Compound; Space group; Functional; Result
C14H12CdN4O2S2; P-1; r²SCAN+rVV10; "unit cell volume (Z = 2) 791.0 Å³; volume per atom 11.30 Å³"
Ca2Ti5O9; P-1; r²SCAN+U; "unit cell volume (32 atoms) 354.9 Å³; volume per atom 11.09 Å³"
K2TiO3; Cmcm; r²SCAN+U; "unit cell volume (24 atoms) 381.1 Å³; volume per atom 15.88 Å³"
TaS; P-6m2; MS2; "unit cell volume 30.40 Å³; number of atoms in the cell 2"
SrScB12; P4/mmm; r2SCAN meta-GGA; "unit cell volume 139.9 Å³; number of atoms in the cell 14"
GaN; -; DFT (PBEsol); "unit cell volume 45.44 Å³; number of formula units Z 2; volume per atom 11.36 Å³"
PtPd6Cd; P4/mmm; DFT (PBEsol); "unit cell volume 120.4 Å³; number of formula units Z 1; volume per atom 15.05 Å³"
PoCl; C2/m; r²SCAN+D3(BJ); "unit cell volume (Z = 8) 495.0 Å³; volume per atom 30.94 Å³"
Ge2BiSbTeSe4; Cm; DFT (PBEsol); unit cell volume (Z = 2) 485.9 Å³
Pb2Mg3As2O2; I4/mmm; WC; unit cell volume (18 atoms) 335.6 Å³
SiGe; C2/m; PET-OMat-S (machine-learned potential); "unit cell volume 351.2 Å³; number of formula units Z 8"
WCrO6; P4212; DFT (PBEsol); "unit cell volume 210.2 Å³; number of atoms in the cell 16"
ordered Cd0.2Hg0.8Te; Imm2; DFT (PBEsol); "unit cell volume 688.8 Å³; number of atoms in the cell 20"
Fe9Al2Zn; P-3m1; DFT (PBEsol); unit cell volume (Z = 1) 139.1 Å³
InGaSe2; I222; PET-MAD-S 1.6 (machine-learned potential); "unit cell volume 417.6 Å³; number of formula units Z 4; volume per atom 26.10 Å³"
V3S2; I4/mmm; rVV10; "unit cell volume 152.2 Å³; number of formula units Z 2"